Computed values

r2SCAN+rVV10 with HSE06 band edges run on CsSmSiS4 [P212121], Cs vacancy (remark: further charges may be stable; 4f levels left out) finished: transition level ε(0/-1) measured from the VBM = 0.69 eV, transition level ε(0/-1) measured down from the CBM = 3.13 eV
HSE06 run on Lu2Ge2O7 [P-1], Mg on Lu's site, site 2i at 0.23 0.45 0.24 (remark: further charges may be stable) finished: transition level ε(+1/0) measured from the VBM = 0.36 eV, transition level ε(+1/0) measured down from the CBM = 4.95 eV, transition level ε(0/-1) measured from the VBM = 0.88 eV, transition level ε(0/-1) measured down from the CBM = 4.42 eV
DD-RSH-CAM run on TiGeO₄ [Cmmm], antimony-for-germanium substitution (remark: further charges may be stable) finished: transition level ε(+1/0) measured from the VBM = 3.59 eV
r2SCAN with HSE06 band edges run on strontium magnesium sulfide (SrMg₂S₃) [P3̄m1], nickel-for-magnesium substitution finished: transition level ε(-1/-2) measured from the VBM = 3.13 eV, transition level ε(-1/-2) measured down from the CBM = 0.41 eV
HSE06 run on Ba2SeS [R-3m], N on S's site finished: transition level ε(0/-1) measured from the VBM = 1.93 eV, transition level ε(0/-1) measured down from the CBM = 0.98 eV
DD-RSH-CAM run on sodium gallium oxide (Na₈Ga₂O₇) [P2₁/c], silicon-for-gallium substitution, site 4e at 0.41 0.2 0.23 finished: transition level ε(+1/0) measured from the VBM = 6.23 eV, transition level ε(+1/0) measured down from the CBM = 0.07 eV, transition level ε(0/-1) measured from the VBM = 6.31 eV, transition level ε(0/-1) measured down from the CBM = 0.00 eV
HSE06 run on barium gallium tin hydride (BaGaSnH) [P3m1], potassium-for-barium substitution finished: transition level ε(0/-1) measured from the VBM = 0.00 eV, transition level ε(0/-1) measured down from the CBM = 0.82 eV
r2SCAN with HSE06 band edges run on skutterudite CoAs₃, tellurium-for-arsenic substitution (remark: further charges may be stable) finished: transition level ε(+1/0) measured from the VBM = 0.59 eV, transition level ε(+1/0) measured down from the CBM = 0.02 eV